Q: What does hybrid DFT (HSE06) give for Rb3PaNp2Te6 (No. 12)?
A: The calculated single-spin-channel band gap is 2.46 eV.